Calculated properties

Calculations on monoclinic FeCs₂Cl₅ in P2₁/c, monoclinic with r2SCAN+U+rVV10 yield a net magnetization of 0.00 Bohr magnetons per atom. With MGGAC, we obtain for MoPt2Te6 in C2/m a net magnetization of 0.29 Bohr magnetons per atom. Calculations on monoclinic Na₂Se₂O₇ in C2/c, monoclinic with HSE06 yield a net magnetization of 0.00 Bohr magnetons per atom. With GGA-PBEsol, we obtain for tetragonal Co₃LuPu₄ in I4/mcm, tetragonal (remark: doubtful) a net magnetization of 2.47 Bohr magnetons per atom. Calculations on a free-standing 2D crystal of orthorhombic vanadium oxydibromide in Immm, orthorhombic (number of layers: 1) with r2SCAN+rVV10 yield a net magnetization of 0.25 Bohr magnetons per atom. Calculations on tetragonal VBa₂O₄ in I4/mmm, tetragonal with r2SCAN+U yield a net magnetization of 0.00 Bohr magnetons per atom. With r²SCAN, we obtain for cubic GaCr₄Ta in F-43m, cubic a net magnetization of 0.00 Bohr magnetons per atom. Calculations on rhombohedral PdLaAsO in R-3m, rhombohedral with r²SCAN yield a net magnetization of 0.00 Bohr magnetons per atom.